Simulation summary

MoRhP (P-62m) by r2SCAN → E above hull 37 meV per atom, crystal binding energy relative to isolated atoms 5.44 eV/atom, total density of states (TDOS) at EF 0.37 per eV per atom, band-structure Sommerfeld coefficient γ_band 2.64 mJ/(mol K²), mass per unit volume 9.36 g/cc
AgInS2 (Pmn21) by r2SCAN+rVV10 → E above hull 84 meV per atom, crystal binding energy relative to isolated atoms 3.46 eV/atom, total density of states (TDOS) at EF 0.03 per eV per atom, band-structure Sommerfeld coefficient γ_band 0.32 mJ/(mol K²), mass per unit volume 4.86 g/cc; vs experiment: AgInS2 (chalcopyrite, I-42d): density = 5 g/cm³ (low-temperature form)
CrNb₃S₆ (P6₃22) by r2SCAN → E above hull 0.0 meV per atom, crystal binding energy relative to isolated atoms 5.37 eV/atom, total density of states (TDOS) at EF 0.13 per eV per atom, band-structure Sommerfeld coefficient γ_band 3.1 mJ/(mol K²), mass per unit volume 4.91 g/cc
Zr₂MoAl₃ (R-3m) by r2SCAN → E above hull 22 meV per atom, crystal binding energy relative to isolated atoms 5.11 eV/atom, total density of states (TDOS) at EF 0.69 per eV per atom, band-structure Sommerfeld coefficient γ_band 9.78 mJ/(mol K²), mass per unit volume 5.56 g/cc
La₂MgPd₄As₃ (P-4m2) by r2SCAN → E above hull 76 meV per atom, crystal binding energy relative to isolated atoms 4.46 eV/atom, total density of states (TDOS) at EF 0.46 per eV per atom, band-structure Sommerfeld coefficient γ_band 10.8 mJ/(mol K²), mass per unit volume 7.99 g/cc
Pt₃Si (C2/m) by r2SCAN → E above hull 46 meV per atom, crystal binding energy relative to isolated atoms 5.96 eV/atom, total density of states (TDOS) at EF 0.16 per eV per atom, band-structure Sommerfeld coefficient γ_band 1.52 mJ/(mol K²), mass per unit volume 17.1 g/cc, DFT+SOC formation energy -0.495 eV/atom; vs experiment: density = 17.56 g/cm³ (α, low-temperature, GePt3 type); Pt3Si (phase not stated): formation enthalpy = -211 kJ/mol (298 K)
Rh₆Al₂B (Fm-3m) by r2SCAN → E above hull 68 meV per atom, crystal binding energy relative to isolated atoms 5.67 eV/atom, total density of states (TDOS) at EF 0.62 per eV per atom, band-structure Sommerfeld coefficient γ_band 13.14 mJ/(mol K²), mass per unit volume 9.53 g/cc
HfPd₂Pt (Cmcm) by r2SCAN → E above hull 16 meV per atom, crystal binding energy relative to isolated atoms 6.03 eV/atom, total density of states (TDOS) at EF 0.25 per eV per atom, band-structure Sommerfeld coefficient γ_band 2.36 mJ/(mol K²), mass per unit volume 15.31 g/cc, DFT+SOC formation energy -0.956 eV/atom
Nb₁₄RuPt (Cmmm) by r2SCAN → E above hull 32 meV per atom, crystal binding energy relative to isolated atoms 6.54 eV/atom, total density of states (TDOS) at EF 0.85 per eV per atom, band-structure Sommerfeld coefficient γ_band 32.2 mJ/(mol K²), mass per unit volume 9.49 g/cc, DFT+SOC formation energy -0.168 eV/atom
Zr₃Rh₄In (Pmma) by r2SCAN → E above hull 56 meV per atom, crystal binding energy relative to isolated atoms 5.96 eV/atom, total density of states (TDOS) at EF 0.67 per eV per atom, band-structure Sommerfeld coefficient γ_band 12.56 mJ/(mol K²), mass per unit volume 9.56 g/cc
BaPtAl₆ (P4/mmm) by r2SCAN → E above hull 1 meV per atom, crystal binding energy relative to isolated atoms 4.19 eV/atom, total density of states (TDOS) at EF 0.25 per eV per atom, band-structure Sommerfeld coefficient γ_band 4.80 mJ/(mol K²), mass per unit volume 4.95 g/cc, DFT+SOC formation energy -0.532 eV/atom
WCo₂Pt (I-4m2) by r2SCAN → E above hull 77 meV per atom, crystal binding energy relative to isolated atoms 5.83 eV/atom, total density of states (TDOS) at EF 0.53 per eV per atom, band-structure Sommerfeld coefficient γ_band 4.96 mJ/(mol K²), mass per unit volume 15.84 g/cc, DFT+SOC formation energy -0.050 eV/atom
La₂Au₄Al₃Sn (P-4m2) by r2SCAN → E above hull 19 meV per atom, crystal binding energy relative to isolated atoms 4.34 eV/atom, total density of states (TDOS) at EF 0.49 per eV per atom, band-structure Sommerfeld coefficient γ_band 11.6 mJ/(mol K²), mass per unit volume 9.72 g/cc, DFT+SOC formation energy -0.811 eV/atom
Zr8Co2Pd (C2/m) by r2SCAN → E above hull 84 meV per atom, crystal binding energy relative to isolated atoms 5.54 eV/atom, total density of states (TDOS) at EF 0.82 per eV per atom, band-structure Sommerfeld coefficient γ_band 21.2 mJ/(mol K²), mass per unit volume 7.18 g/cc
Sc₃PdGa₂AlGe₂ (Amm2) by r2SCAN → E above hull 15 meV per atom, crystal binding energy relative to isolated atoms 4.49 eV/atom, total density of states (TDOS) at EF 0.37 per eV per atom, band-structure Sommerfeld coefficient γ_band 7.92 mJ/(mol K²), mass per unit volume 5.86 g/cc
MgCu₄Si₂ (R-3m) by r2SCAN → E above hull 96 meV per atom, crystal binding energy relative to isolated atoms 3.86 eV/atom, total density of states (TDOS) at EF 0.31 per eV per atom, band-structure Sommerfeld coefficient γ_band 5.04 mJ/(mol K²), mass per unit volume 5.75 g/cc